Crystal; Space group; Theory; Result
Rb2ZnU2S6; C2/m; r2SCAN+rVV10; "U-site μ_spin magnitude (incl. SOC) 1.77 μ_B; spin contribution to the total magnetic moment with SOC 3.77 μB per formula unit"
Y2GaAl3; Pmm2; DFT-r2SCAN; "minimum gallium–aluminum bond distance d_min 2.55 Å; closest Al–Al contact distance 2.58 Å; minimum yttrium–aluminum bond distance d_min 3.13 Å; minimum yttrium–gallium bond distance d_min 3.14 Å"